r2SCAN meta-GGA predicts that Sc2PBi in P63/mmc has an a-axis lattice constant of 3.927 angstrom and a length of lattice vector c of 13.56 angstrom.
r2SCAN with HSE06 band edges gives Al on Zr's site in Pb4ZrTi3O12 in I4mm (remark: further charges may be stable) a charge-state transition level (0/-) referenced to the VBM of 0.11 eV and a charge-state transition level (0/-) under the CBM of 3.22 eV.